At the PBE level, Hf3N2O3 [Cmc21] shows a conventional cell volume (32 atoms) of 458.4 Å³ and a volume per atom of 14.33 Å³. At the r2SCAN level, Rb2Te3 [#62] shows a conventional cell volume (20 atoms) of 837.4 Å³.